Calculated properties

Calculations on amorphous silicon yttrium aluminum oxide (Si0.65Y0.27Al0.08O1.825) with r²SCAN+rVV10 (remark: a learned potential made the glass) yield a specific heat capacity in the harmonic approximation at 500 K of 0.782 J g⁻¹ K⁻¹ and a specific heat capacity in the harmonic approximation at 600 K of 0.826 J g⁻¹ K⁻¹.

Calculations on V2SiGeO4 in R-3m (1/1 SL) with DFT-PBEsol yield an E_form of -1.77 eV/atom.

Calculations on B3 aluminum arsenide ([001]–[110] shear strain: +3.6%) with DFT-HSE06 yield a calculated E_g of 1.93 eV. Experiment gives unstrained AlAs (zincblende, F-43m) a band gap of 2.15 eV (300 K, indirect).

With MEAM (force field), we obtain for Mn4Cr3 in I4/mmm a frequency of the lowest Γ-point optical mode (negative values denote imaginary frequencies) of 104.0 1/cm.

Calculations on Cu2PdMg4 in R-3m with DFT-PBEsol yield a mean atomic volume of 17.0 Å³/atom.

With r²SCAN+U, we obtain for NiMgSi2O6 in C2/c a Néel temperature of 12 K, a magnetic ordering temperature in the mean-field approximation of 20 K, a Curie-Weiss temperature θ_CW of 7.6 K, a magnon band width of 8.7 meV, a spin-wave velocity v_sw (maximum) of 1.3 km s⁻¹ and a smallest spin wave velocity of 0.84 km s⁻¹.

Calculations on PaSi2 in P6/mmm with DFT-r2SCAN yield an average QTAIM charge of Pa of 1.54 e and an average QTAIM charge of Si of -0.77 e.

With DFT-r2SCAN, we obtain for MnCo3 in Immm a resistivity–mean free path product along the worst axis of 9.18 ×10⁻¹⁶ Ω m² and a charge-current spin polarization P_j of 50 %.

Calculations on GaZr4N2S in P-6m2 with DFT-PBEsol yield a frequency of the lowest Γ-point optical mode (negative values denote imaginary frequencies) of 92.49 1/cm, an ab-plane electron-phonon resistivity at room temperature of 24.12 micro-ohm cm, a phonon contribution to the c-axis resistivity at room temperature of 77.80 micro-ohm cm, a dimensionless electron–phonon coupling λ_el-ph of 0.446 and a mean free path of electrons at room temperature of 5.528 nm.

Calculations on Ni3Sr in R-3m with DFT-r2SCAN yield a single-crystal elastic constant C11 of 198 GPa, a single-crystal elastic constant C12 of 70.0 GPa, a single-crystal elastic constant C13 of 15.2 GPa, a single-crystal elastic constant C33 of 129 GPa, a single-crystal elastic constant C44 of 13.7 GPa and a single-crystal elastic constant C14 of 6.2 GPa.

Calculations on CsIrP2O8 in C2/m with DFT-r2SCAN yield an E above hull of 11 meV atom⁻¹, a cohesive energy E_c of 5.01 eV/atom, a ρ_calc of 4.64 g/cm³ and an energy of formation including the spin-orbit interaction of -1.910 eV/atom.

Calculations on SmThGe2 in Cmcm with DFT-r2SCAN yield an E_form of -0.93 eV/atom.

With DFT-HSE06, we obtain for Cu7Fe in I4/mmm (using the FePd7 cell parameters) a calculated E_g of 0.00 eV.

With r²SCAN+rVV10 with HSE06 band edges, we obtain for Ti2AlN(0001) on top of GdTaO4(010) (remark: this method failed a lab check: a barrier's change between two metals on one substrate; 4f levels left out) an electron barrier height of 0.88 eV and a hole barrier height of 4.72 eV.

Calculations on AuSn4(010) on top of NaI(100) with r²SCAN+rVV10 with HSE06 band edges (remark: this method failed a lab check: a barrier's change between two metals on one substrate) yield an electron barrier height of 2.15 eV and a hole barrier height of 2.31 eV.

With r²SCAN+rVV10, we obtain for RuCrBr6 in C2/m a magnetic moment of 0.64 μB/atom.

Calculations on the (100) face of Ca4SrS5 in C2/m (thickness t = 17.5 Å) with DFT-PBEsol yield a conduction band minimum below the vacuum level of 2.98 eV.

Calculations on PdMgSr3O6 in R-3c with DFT-r2SCAN yield an average on-site force constant of Sr of 128 N/m, an average on-site force constant of Mg of 137 N/m, an average on-site force constant of Pd of 634 N/m and an average on-site force constant of O of 166 N/m.

With r²SCAN+rVV10, we obtain for MoTeS on MoS2 an interlayer binding energy of 17.7 meV Å⁻², a d_interlayer of 3.36 Å and an interfacial dipole shift of 0.0305 eV.

With DFT-r2SCAN, we obtain for AlSc5Sb2 in I4/mcm a magnetic ordering temperature in the mean-field approximation of 618 K, a Curie-Weiss temperature θ_CW of 587 K and a magnon band width of 918 meV.

With DFT-r2SCAN, we obtain for TaMnCoGa in F-43m (remark: signs depend on the cell's orientation) a piezo coefficient d14 of -3.6 pC/N.

Calculations on La2ScAlO in P4/mmm with DFT-r2SCAN yield a calculated E_g of 0.00 eV.

Calculations on Sr2CN2F2 in P-3m1 with DFT-HSE06 yield a calculated smallest direct gap of 5.00 eV and a bandgap calculated with spin–orbit coupling (SOC) of 4.99 eV.

With DFT-PBEsol, we obtain for Rb20Ge5O4 in I222 (wavelength: 633, thickness: 10) a minimum ħω_p over polarizations of 1.08 eV, a ratio of the second-largest to the largest principal plasma energy of 0.93, an optical transmission window width above the lowest-energy plasmon of 0.00 eV, an optical reflectivity at a wavelength of 633 nm of 19 %, a plasmonic FOM (−Re ε/Im ε) at 633 nm of 0.00 and a L* of 43.

With DFT (LDA), we obtain for C2H8MgN2O4S2 in P21/c (at 8 GPa) a calculated E_g^dir of 3.743 eV.

Calculations on niobium monosulfide in Pnma with DFT-r2SCAN yield a K_0 of 130 GPa.

With DFT-r2SCAN, we obtain for ZnAu2Sr in R-3m a mean atomic volume of 23.4 Å³/atom.

Calculations on Fe2Y3 in P4/mbm with DFT-r2SCAN yield an E_form of 0.15 eV/atom.

Calculations on BSe in P-3m1 with r²SCAN+rVV10 yield a bandgap pressure coefficient α_P of -197 meV/GPa, a calculated slope of E_g versus the natural logarithm of volume of 5.44 eV and a bulk modulus of 27.6 GPa.

Calculations on interstitial hydrogen adjacent to a sulfur-on-phosphorus substitution in zinc-blende gallium phosphide in F-43m with DFT-r2SCAN yield a metastable transition level ε(+/2+) measured from the VBM of 0.82 eV and a metastable transition level ε(0/+) measured from the VBM of -0.10 eV.

Calculations on Cs2HBO2 in Cmc21 with DFT-r2SCAN yield an average electron effective mass of 1.50 mₑ.

Calculations on InB4O7 in Pmn21 with DFT-r2SCAN yield an E above hull of 76 meV atom⁻¹, a cohesive energy E_c of 6.25 eV/atom and a ρ_calc of 4.44 g/cm³.